compound & space group & theory & net magnetic moment μ [Bohr magnetons per atom] \\
\hline
CsSnBSe$_3$ & Cc & r2SCAN+rVV10 & 0.00 \\
Sr$_2$OsN$_3$ & Immm & rev-vdW-DF2 & 0.00 \\
Ti5NiSb2 & I4/mcm & DFT-r2SCAN & 0.31 \\
LiLa$_2$P$_2$ & P4/nmm & DFT-r2SCAN & 0.00 \\